First-principles data

Calculations on DyNiSb [F-43m] with LDA+U yield a conventional cell volume (Z = 4) of 238.6 Å³.
With r²SCAN, we obtain for monoclinic SrMn3HfN5 [C2/c, monoclinic] a conventional cell volume (80 atoms) of 1007 Å³.
Calculations on orthorhombic BiTaOF6 [Aem2, orthorhombic] with r2SCANh yield a conventional cell volume (36 atoms) of 558.4 Å³ and a volume per atom of 15.51 Å³.
Calculations on tetragonal Y4HfNi5 [P4/mmm, tetragonal] with MACE-MPA-0 (machine-learned potential) yield a conventional cell volume of 189.8 Å³ and a number of atoms in the cell of 10.